When Fm-3m ScSb(100) on Fm-3m CrN(100) is calculated with r2SCAN+rVV10 with HSE06 band edges (remark: this method failed a lab check: a barrier's change between two metals on one substrate), the Schottky barrier Φ_n is 0.52 eV and the Schottky barrier Φ_p is 1.10 eV.
When monoclinic KSeO2F (potassium fluoroselenite) in P21/m is calculated with GW (G0W0@r2SCAN), the calculated minimum vertical gap between the valence and conduction bands is 6.91 eV, the Z(VBM) is 0.79, the quasiparticle weight at the conduction band minimum is 0.83, the calculated band-gap energy (incl. SOC) is 6.89 eV and the calculated lowest direct energy gap with spin–orbit effects is 6.91 eV.
When cubic CaLa7Mn8O24 in Pm-3m is calculated with r2SCAN+U, the V/N is 11.8 Å³ per atom.
When rhombohedral C5Zr8 in R-3m is calculated with r²SCAN, the single-crystal elastic constant C11 is 327 GPa, the single-crystal elastic constant C12 is 90.0 GPa, the single-crystal elastic constant C13 is 78.6 GPa, the single-crystal elastic constant C33 is 287 GPa, the single-crystal elastic constant C44 is 84.2 GPa and the single-crystal elastic constant C14 is 12.5 GPa.
When trigonal F9NiRb3Zn2 in P-3m1 is calculated with r2SCAN+U, the electron eff. mass (ab plane) is 4.9 mₑ.
When tetragonal AsCuFSr in P4/nmm (+2.25% [100]/[001] shear strain) is calculated with HSEsol, the density of states within about 0.2 eV of the Fermi energy is 0.286 states/eV per atom, the strain energy is 1.161 meV per atom and the shear component of the stress tensor is 0.957 GPa.
We ran r²SCAN on rhombohedral Al8MgPd6 in R-3 and found that its Drude plasma frequency is 5.26 eV, its RMS Fermi velocity is 8.39 ×10⁵ m/s, its ρλ is 16.1 ×10⁻¹⁶ Ω m², its smallest principal plasma frequency is 4.70 eV, its largest intraband plasma frequency is 5.52 eV and its resistivity–mean free path product along the best axis is 15.2 ×10⁻¹⁶ Ω m².
We ran r2SCAN+rVV10 with HSE06 band edges on a film of cubic LaP (100) on hexagonal AlN (10-10) and found that its valence band offset (film relative to the substrate) is 2.25 eV and its conduction band offset (film relative to the substrate) is -3.32 eV.
When orthorhombic Co2FO3 in Cmcm is calculated with r2SCAN+U, the mean Bader charge on cobalt atoms is 1.69 e, the mean Bader charge on oxygen atoms is -0.90 e and the mean Bader charge on fluorine atoms is -0.69 e.
We ran r2SCAN+SOC on tetragonal FeNi14V in P4/mmm and found that its total spin magnetisation (μ₀M_spin) is 0.74 T.
We ran r²SCAN on neutral V_Ga in cubic GaNb4Se8 in F-43m (Ga-rich conditions) (remark: Another defect let the crystal relax to a form that is 10 meV per atom lower, so the crystal is unstable at 0 K) and found that its unrelaxed defect formation energy is 1.99 eV.
When the (100) surface of Ba2As in I4/mmm (4.9 Å film) is calculated with HSE (remark: doubtful: it includes the strain energy of another functional's geometry), the surface energy is 0.16 J/m².
When cubic CeO6PtRa2 in Fm-3m is calculated with r²SCAN, the energy above the convex hull is 0.0 meV per atom, the atomisation energy per atom is 5.54 eV/atom, the density ρ is 9.50 g/cc and the formation energy per atom including spin-orbit coupling is -2.586 eV/atom.
We ran r2SCAN with HSE06 band edges on Eu_Bi in tetragonal Bi2DyIO4 in P4/mmm (defect formation energy minimized over growth conditions) (remark: further charges may be stable) and found that its formation energy (charge 0, Fermi level at VBM) is 0.38 eV, its formation energy (charge -1, Fermi level at VBM) is 2.00 eV and its formation energy (charge -2, Fermi level at VBM) is 5.02 eV.
When trigonal Li3S3Sc2Te3Y in P31m (biaxial ε_∥ = +0.8%, (10-10) plane) is calculated with r²SCAN, the lowest zone-centre optic mode frequency (negative when imaginary) is 69.26 cm⁻¹.
When orthorhombic AsO5Ta in Pnma is calculated with r²SCAN, the main component V_zz of the EFG tensor at Ta is 9.52 ×10²¹ V/m², the EFG asymmetry (Ta) is 0.54, the magnitude of C_Q(Ta) is 730 MHz, the highest-frequency Ta NQR line is 152 MHz, the main component V_zz of the EFG tensor at As is 1.44 ×10²¹ V/m² and the EFG asymmetry (As) is 0.67.